Calculated properties

- MgZn2WN4 [No. 121]: r²SCAN effective e33 along the optimum direction 0.39 C m⁻², effective d33 along the optimum direction 2.1 pC/N, largest shear component of the piezoelectric strain tensor 5.6 pC/N, magnitude of the piezoelectric charge constant under hydrostatic pressure 0.0 pC/N, max. longitudinal piezo voltage constant g 21.1 mV m/N, highest thickness coupling coefficient k_t² 0.5 %